Computed values

Q: What does DFT-HSE06 give for a Mo substitutional on W paired with a vacancy on the W sublattice in 2H-tungsten diselenide (remark: another spin is within 0.1 eV)?
A: The total magnetization for charge state q = 0 is 4 Bohr magnetons, the total magnetization for charge state q = -1 is 3 Bohr magnetons, the total magnetization for charge state q = -2 is 2 Bohr magnetons and the total magnetization for charge state q = -3 is 1 Bohr magnetons.

Task: estimate the DFT-r2SCAN result for Pb2MoO5 (C2/m).
Answer: single-crystal elastic constant C46 2.0 GPa

Q: What does DFT-r2SCAN give for ScRh<sub>2</sub>In (Fm-3m)?
A: The small-sphere absorption in water over the 400–700 nm range is 17 μm²/μm³ and the small-sphere absorption in water over the 700–1350 nm range is 4.8 μm²/μm³.

Q: What does DFT-r2SCAN give for Hg5SeS4 (R3m)?
A: The net spin moment is 0.00 μB per atom.

Q: What does DFT-r2SCAN give for Rb2MnH5 (P4/mmm)?
A: The absolute value of the nuclear quadrupole coupling constant of manganese is 9.46 MHz and the highest-frequency Mn NQR line is 2.84 MHz.

Q: What does DFT-r2SCAN give for FeSiP<sub>6</sub> (C2/m)?
A: The density of states at the Fermi level is 0.023 per eV per atom.

Task: estimate the r2SCAN+rVV10 result for AgHg<sub>2</sub>GaSe<sub>4</sub> (I-42m).
Answer: solar absorptivity of the opaque material 71 %, daylight transmission at 10 nm thickness 47 %, bandwidth of hyperbolic dispersion 0.00 eV and ⟨ε<sub>2</sub>^inter⟩ (800–2500 nm) 2.7

Task: estimate the DFT-r2SCAN result for La<sub>2</sub>OS<sub>2</sub> (P2<sub>1</sub>/c) (calculated at 600 K).
Answer: frequency below which phonons contribute 50% of κ<sub>L</sub> in 100 nm grains 50 cm-1 and frequency below which phonons contribute 90% of κ<sub>L</sub> in 100 nm grains 134 cm-1

Task: estimate the r2SCAN+rVV10 result for La<sub>2</sub>SbTe (R-3m).
Answer: γ (most stable face and termination) 0.64 J/m^2 and electron work function for the energetically most favorable surface orientation and termination 3.01 eV

Task: estimate the DFT-PBEsol result for BeCdSnPbAs<sub>4</sub> (C2).
Answer: mixing energy relative to BeCdSn<sub>2</sub>As<sub>4</sub> and BeCdPb<sub>2</sub>As<sub>4</sub> in the I-4 structure 7.011 meV atom⁻¹

Task: estimate the MS2 result for a Bi substitutional on Sn (site 3 of 7) in Sn<sub>7</sub>Ge<sub>3</sub>Si<sub>4</sub> (Cm) (site fraction 1/21).
Answer: density of states within about 0.4 eV of the Fermi energy 0.212 states/eV per atom

Task: estimate the DFT-r2SCAN result for the (10-10) surface of C14 HfAl2 (P63/mmc) (ending in Hf2Al over 2 Al).
Answer: outward shift δz of outer Hf atoms with respect to mid-slab -0.17 Å and outward shift δz of outer Al atoms with respect to mid-slab 0.20 Å